- ScNb2Rh9 [P4/mmm], neutral N interstitial, 48-atom cell, from the pure elements: PET-OMat-S (machine-learned potential) formation energy 0.16 eV
- CaTa2Ru3 [P4/mmm]: DFT-r2SCAN formation energy -0.34 eV/atom